First-principles data

L10 iron palladium, FM configuration by r²SCAN -> V/N 13.7 A^3/atom
Nb5Mo (No. 123) by r²SCAN+SOC -> V/N 17.6 A^3/atom
NaTl2Cu2F6 (No. 12) by r²SCAN -> V/N 16.0 A^3/atom
CrRu3Ir12 (No. 123) by r²SCAN -> V/N 14.0 A^3/atom